Calculated properties

When trigonal Mo6SrSe6 (P-3) is calculated with r²SCAN+rVV10, the ρ is 6.44 g/cm³, the E_hull (compound itself excluded from the hull) is -1 meV/atom and the atomization energy per atom is 4.97 eV atom⁻¹. When cubic BiIrMg (F-43m) is calculated with r2SCAN, the reflectivity (450 nm) is 45 %, the reflectivity (550 nm) is 52 %, the reflectivity (633 nm) is 54 % and the reflectivity (650 nm) is 55 %. We ran r2SCAN on LaZn2Sb2 (Cmcm) and found that its ħω_p is 4.34 eV, its root-mean-square Fermi velocity is 6.81 ×10⁵ m/s, its ρ0λ product is 21.2 ×10⁻¹⁶ Ω m², its minimum plasma frequency is 1.13 eV, its plasma frequency along the direction where it is highest is 5.29 eV and its ρλ along the most favorable axis is 14.4 ×10⁻¹⁶ Ω m². We ran r2SCAN on orthorhombic Al4GaMo (Cmc21) and found that its Al 3p orbital occupancy per atom is 2.0 and its occupied Al 3p band center relative to the Fermi level is -4.29 eV. When Tl2Sr2US6 (C2/m) is calculated with r²SCAN+rVV10, the S 3p orbital occupancy per atom is 4.7 and the occupied S 3p band center relative to the valence band maximum is -1.49 eV. We ran r²SCAN+rVV10 on W5Si3(110) with a WN(0001) overlayer and found that its work of separation W_sep is 6.26 J m-2, its shortest nearest-neighbour distance across the interface is 2.53 Å and its ΔΦ (WN relative to W5Si3) is 0.67 eV. We ran r²SCAN+U+rVV10 on MnSO4·5H2O (P-1) and found that its magnetic moment is 0.24 Bohr magnetons per atom. We ran r2SCAN on T-lanthanum copper oxide (I4/mmm) and found that its VB1–VB2 splitting in the spin channel of the VBM is 0.26 eV. When tetragonal InCo (P4/nmm) (gap: HSE06) is calculated with Meep, on PBEsol, the reticle-induced offset in best focus between two pitches is 18.9 nm and the image contrast of the mask's dense lines is 94.2 %. We ran r2SCAN on monoclinic ordered Hf0.5Zr0.5Ta0.5Nb0.5Ge (C2/c) and found that its mean atomic volume is 18.4 Å3/atom. We ran r2SCAN on cubic BiBa3O (Pm-3m) and found that its shear modulus G is 23 GPa and its elastic modulus is 58 GPa. We ran HSE06 on HfNb2TaC4 (Pmmm) (remark: doubtful: it includes the strain energy of another functional's geometry) and found that its ΔEf is -0.80 eV atom⁻¹. When tetragonal Ga4As2BiP (I-4) (under biaxial strain of +1.6% in the (110) plane) is calculated with vdW-DF2, the mean atomic volume is 28.2 Å3/atom. We ran r2SCAN on orthorhombic Ga3Pt2Sr3 (Cmcm) and found that its average partial charge on strontium by Bader partitioning is 1.34 e, its average partial charge on platinum by Bader partitioning is -1.62 e and its average partial charge on gallium by Bader partitioning is -0.26 e. When AgTeF6 (P-31c) is calculated with r2SCAN, the Re εr at 633 nm wavelength is -0.85 and the imaginary part of the dielectric function at 633 nm is 2.6. We ran r²SCAN with HSE06 band edges on the Ge self-interstitial (Ge_{i}) in sillenite-type Bi12GeO20 and found that its (2+/4+) transition level above the valence band is 1.37 eV, its (2+/4+) transition level below the conduction band is 2.26 eV, its (0/2+) transition level above the valence band is 3.21 eV and its (0/2+) transition level below the conduction band is 0.41 eV.